According to r2SCAN+rVV10, beta-NaFeO2-type magnesium tin nitride has a total magnetic moment of 0.00 μB per formula unit.